Computed values

Within PET-MAD-S 1.6 (machine-learned potential), LaInTe2 (#160) is found to have a unit cell volume (hexagonal axes) of 460.3 Å³, a number of formula units Z of 3 and a volume per atom of 38.35 Å³.
V3WCN2 (#44) was studied in GFN1-xTB (tight binding), where its volume of the conventional unit cell equals 125.3 Å³ and its number of atoms in the cell equals 14.
Within revTPSS, Fe2P (P-62m) is found to have a cell volume of 96.39 Å³ and a number of formula units Z of 3.
Ba2MgTe2Cl2 (#139) was studied in DFT-PBEsol, where its unit cell volume equals 490.2 Å³ and its number of formula units Z equals 2.
Within DFT-r2SCAN, Mg5ZrTa2N8 (#8) is found to have a unit cell volume (32 atoms) of 425.6 Å³.
SrCu2S2 (#139) was studied in DFT-PBEsol, where its conventional cell volume (Z = 2) equals 171.2 Å³.
rocksalt silver monochloride (#225) was studied in GFN1-xTB (tight binding), where its cell volume equals 173.7 Å³ and its number of formula units Z equals 4.
Cu2CdSnS2Se2 (Fmm2) was studied in DFT-r2SCAN, where its volume of the conventional unit cell (32 atoms) equals 730.0 Å³.